DFT results

r²SCAN+SOC predicts that electrons in half-Heusler TiIrSb (F-43m) (remark: The undoped crystal's own electrons and holes change the coefficient by 10 μV/K or more up to 10¹⁹ per cm³ at 900 K, and the second set's often at heavier doping and lower temperature too. Those values hang on the gap, and on giving electrons and holes the same relaxation time. HSE06 gives these bands a gap of 1.59 eV) has a Seebeck coefficient at 300 K (doping 1e+18 per cm³) of -542 μV/K, a Seebeck coefficient at 300 K (doping 1e+19 per cm³) of -346 μV/K, a Seebeck coefficient at 300 K (doping 1e+20 per cm³) of -165 μV/K and a Seebeck coefficient at 300 K (doping 1e+21 per cm³) of -71 μV/K.

LDA gives the Ru(Fe) defect in AuFePd2 (P4/mmm) (on 1 of 8 sublattice sites) a density of states within about 0.4 eV of the Fermi level of 0.767 states/eV per atom, a spin polarisation near the Fermi level of -35.14 %, a net spin moment of the cell of 25.52 μB and a largest spin moment on one atom of 3.060 μB.